Rh3Al5 (No. 187) was studied in rSCAN (remark: doubtful), where its DOS near E_F (about ±0.2 eV) equals 0.496 states/eV per atom.
Sc4Rh2PtIn (No. 166) was studied in DFT-r2SCAN, where its reflectivity at 450 nm equals 33 %, its reflectivity at 550 nm equals 33 %, its reflectivity at 633 nm equals 45 % and its reflectivity at 650 nm equals 49 %.
PaMnFeP2 (No. 119) was studied in DFT-r2SCAN, where its DOS at the Fermi level (SOC included) equals 0.41 per eV per atom.
Within r2SCAN+U, Rb3TiF6 (P-1) is found to have an average volume per atom of 19 Å³/atom.
GaICl (No. 12) was studied in r2SCAN+rVV10, where its average volume per atom equals 34 Å³/atom.
L12 Pt3In (No. 221) was studied in DFT-r2SCAN, where its Pt 5d orbital occupancy per atom equals 9.0, its band center ε_5d − E_F of occupied Pt states equals -3.11 eV, its In 5s orbital occupancy per atom equals 1.1, its band center ε_5s − E_F of occupied In states equals -6.37 eV, its In 5p orbital occupancy per atom equals 2.0 and its band center ε_5p − E_F of occupied In states equals -4.71 eV.
GaSe2 (No. 2) was studied in r2SCAN+rVV10, where its second-order elastic constant C11 equals 81.3 GPa, its second-order elastic constant C12 equals 13.2 GPa, its second-order elastic constant C13 equals 4.5 GPa, its second-order elastic constant C22 equals 21.8 GPa, its second-order elastic constant C23 equals 14.7 GPa and its second-order elastic constant C33 equals 81.9 GPa.
Cu4Te3S (Pmn21) was studied in DFT-r2SCAN, where its product of resistivity and electron mean free path along the least favourable axis equals 18.3 ×10⁻¹⁶ Ω m².